First-principles data

At the r2SCAN level, K2Zn3AlF12 (space group R-3m) shows a plasma frequency ω_p of 0.59 eV, an rms Fermi velocity ⟨v_F²⟩^(1/2) of 1.41 ×10⁵ m/s, a figure of merit ρ_0λ of 211 ×10⁻¹⁶ Ω m², an ω_p,min of 0.09 eV, a maximum plasma energy ħω_p of 0.72 eV and a resistivity scaling figure of merit ρλ for the best axis of 142 ×10⁻¹⁶ Ω m². At the r2SCAN with HSE06 band edges level, Cr on Mg's site in MgZn3O4 (space group Pmn21) (remark: further charges may be stable) shows a charge-state transition level (+/2+) referenced to the VBM of 1.99 eV and a charge-state transition level (+/2+) under the CBM of 1.22 eV. According to r2SCAN + spin-orbit coupling, n-type conduction in Al2C3N6 (space group No. 167) has a 300 K Seebeck coefficient when doped to 1e+18 carriers per cubic centimeter of -496 uV/K, a 300 K Seebeck coefficient when doped to 1e+19 carriers per cubic centimeter of -301 uV/K, a 300 K Seebeck coefficient when doped to 1e+20 carriers per cubic centimeter of -126 uV/K and a 300 K Seebeck coefficient when doped to 1e+21 carriers per cubic centimeter of -36 uV/K. According to r2SCAN+rVV10, BaSbSe2F (space group P-1) (at 300 K) has a κ_ph of 1.1 W/m·K, a phonon thermal conductivity of the isotopically pure crystal of 1.1 W/m·K, a κ_ph with boundary scattering for 100 nm grains of 0.90 W/m·K, a phonon thermal diffusivity of 0.76 mm²/s, a volumetric specific heat at constant volume of 1.46 MJ/(m³ K) and a C_v-weighted anharmonic phonon linewidth as % of frequency of 2.2. At the r2SCAN level, AgMgLaSi2 (space group No. 119) shows a single-crystal elastic constant C11 of 148 GPa, a single-crystal elastic constant C12 of 41.1 GPa, a single-crystal elastic constant C13 of 55.9 GPa, a single-crystal elastic constant C33 of 126 GPa, a single-crystal elastic constant C44 of 54.3 GPa and a single-crystal elastic constant C66 of 46.2 GPa. At the r2SCAN level, the 119Sn nuclear gamma resonance (NGR) spectrum of SnCuHf (space group No. 186) shows a Sn Mössbauer isomer shift with respect to CaSnO3 or SnO2 of 1.47 mm/s, a Sn quadrupole splitting of -0.31 mm/s, an electric field gradient V_zz at Sn of 3.76 ×10²¹ V/m² and an electric field gradient asymmetry η at the tin nucleus of 0.00. According to r2SCAN+rVV10 shifted to the HSE06 gap, AgSbS3 (space group No. 148) has a calculated excess of the optical onset over the energy gap of 0.13 eV, a threshold energy for direct absorption of 10 per micrometer of 2.16 eV, a 589 nm absorption coefficient due to k-conserving transitions of 8.0 per μm and a η_max of an ideal 0.5 μm thick solar cell (direct transitions only) of 27.1 %. At the r2SCAN+rVV10 with HSE06 band edges level, β-Mo2N (001)/tetragonal InGaAs2 (001) [zincblende (100)] (remark: this method failed a lab check: a barrier's change between two metals on one substrate) shows an n-type SBH of 0.247 eV and a p-type SBH of 0.312 eV. At the r2SCAN level, Sr2Ca3Pd4 (space group P21/c) shows a density of states at the Fermi level of 0.37 per eV per atom. According to r2SCAN+rVV10, an orthorhombic Ba2PdF6 (100)/cubic SnTe (100) stack has a W_sep of 0.74 J/m2, a closest atomic contact across the interface of 2.20 Å and an interface dipole of 0.18 eV. At the r2SCAN shifted to the HSE06 gap level, PtNa2O3 (space group No. 70) shows an index of refraction for a-polarized light (589 nm) of 2.20, a refractive index n_b at 589 nm of 2.29 and an index of refraction for c-polarized light (589 nm) of 2.36. At the r2SCAN level, InCuF6 (space group No. 148) (evaluated at temperature T = 300 K) shows an a-axis κ_ph within one 100 nm crystallite of 4.3 W/m·K, a κ_L along b in a single 100 nm grain of 4.3 W/m·K and a lattice thermal conductivity κ_L of an individual 100 nm crystallite along the c axis of 5.9 W/m·K. According to PBEsol, ZnHOF (space group R3m) (started as R3m) (remark: without LO-TO splitting) has a maximum zone-center phonon frequency (no LO-TO splitting) of 3152 cm-1. At the r2SCAN level, RhNiLaSbP (space group No. 129) shows an orbital-resolved DOS at E_F for P 3p (eV⁻¹ per P atom) of 0.13. According to r2SCAN+rVV10, a-As26Sb40Se34 (at.%) (remark: a learned potential made the glass) has an average As Born effective charge Z* of -0.48 e, an average Sb Born effective charge Z* of 2.41 e and an average Se Born effective charge Z* of -2.47 e. At the r2SCAN level, Ru4La2Ge3P (space group No. 99) shows a mean imaginary dielectric constant ε₂ due to interband transitions at wavelengths of 800 to 2500 nm of 20. At the r2SCAN+U level, MgCr2O10P2 (space group No. 2) shows a Curie temp. of 80 K, a magnetic transition temperature from mean-field theory (MFT) of 331 K, a Weiss temperature of 331 K, a bandwidth of the spin-wave dispersion of 169 meV, a spin-wave stiffness of 52 meV Å² and an exchange stiffness constant of 0.52 pJ/m. According to GW (G0W0 from r2SCAN), Ga4HgP4Se (space group No. 160) has a calculated smallest direct gap of 1.633 eV. According to r2SCAN+rVV10, Nd2LiCsS4 (space group No. 63) has a ΔH_f of -2.1 eV atom⁻¹. According to r2SCAN+rVV10, AuSO4 (space group P-1) has an upper limit of the phonon spectrum of 1302 cm-1, a maximum ω_LO(Γ) of 1298 cm-1, a first moment of the normalized phonon density of states of 471 cm-1, a first-moment Debye temperature of 903 K, a largest phonon DOS gap of 187 cm-1 and an energy of zero-point lattice vibrations of 87.5 meV atom⁻¹. According to r2SCAN+rVV10, CrPSe3 (space group No. 2) has a smallest phosphorus–phosphorus separation d_min of 2.24 Å, a first-neighbor distance r(P–Se) of 2.24 Å and a first-neighbor distance r(Cr–Se) of 2.48 Å. According to r2SCAN+rVV10, ZnPdCaSr (space group No. 160) has an energy width ΔE of the hyperbolic window of 0.00 eV and a mean imaginary dielectric constant ε₂ due to interband transitions at wavelengths of 800 to 2500 nm of 26. According to r2SCAN+rVV10, InCuBi2Se5 (space group No. 36) has an a-axis hole effective mass of 0.28 m_e and a c-axis hole mass m_h,c of 1.3 m_e. At the r2SCAN+rVV10 level, a cubic ZrN (100)/monoclinic HfTe3 (001) stack shows a W_sep of 1.38 J/m2, a closest atomic contact across the interface of 3.09 Å and a contact potential difference Φ(film) − Φ(substrate) of -2.94 eV. At the HISS level, InV2Hf3 (space group No. 65) shows a net spin moment of 0.8 μB per atom. According to r2SCAN, CuAg2NiO4 (space group No. 10) (under biaxial strain of -0.5% in the (001) plane) has a mean atomic volume of 11 Å3/atom. At the PBE0 level, a nearest-neighbor v_Ga–Mg_Zn pair in ZnGaInO4 (space group No. 10) (alloy with ordered site occupancy) (remark: the host may rearrange around Mg_Zn–v_Ga(0); the host may rearrange around v_Ga(0); v_Ga can rearrange into a lower defect) shows a binding energy of the complex for Mg_Zn (q = 0) + v_Ga (q = 0) -> (Mg_Zn-v_Ga) (q = 0) (energy cost of separating the pair) of 0.07 eV. At the r2SCAN level, LuMgNS (space group No. 123) (lattice parameters set to MgScNS values) shows a lowest ω_opt(Γ) (< 0 if imaginary) of -219.0 cm-1. According to r2SCAN, Pt2Pd2RhFe (space group No. 26) has a single-crystal elastic constant C11 of 301 GPa, a single-crystal elastic constant C12 of 193 GPa, a single-crystal elastic constant C13 of 184 GPa, a single-crystal elastic constant C22 of 327 GPa, a single-crystal elastic constant C23 of 129 GPa and a single-crystal elastic constant C33 of 359 GPa. At the PET-MAD-S 1.6 (machine-learned potential) level, TiWPtAl3 (space group Amm2) (-3% uniaxial strain along [010], other dimensions held) (remark: without LO-TO splitting) shows a maximum zone-center phonon frequency (no LO-TO splitting) of 399 cm-1. According to r2SCAN, Ba2IrPdGa6 (space group R-3m) has an orbital-resolved DOS at E_F for Ba 5d (eV⁻¹ per Ba atom) of 0.32, an orbital-resolved DOS at E_F for Ir 5d (eV⁻¹ per Ir atom) of 0.82, an orbital-resolved DOS at E_F for Pd 4d (eV⁻¹ per Pd atom) of 0.18, an orbital-resolved DOS at E_F for Ga 4s (eV⁻¹ per Ga atom) of 0.045 and an orbital-resolved DOS at E_F for Ga 4p (eV⁻¹ per Ga atom) of 0.42. According to r2SCAN+U, BaCo2P2O8 (space group No. 148) (remark: without LO-TO splitting) has a maximum zone-center phonon frequency (no LO-TO splitting) of 1166 cm-1.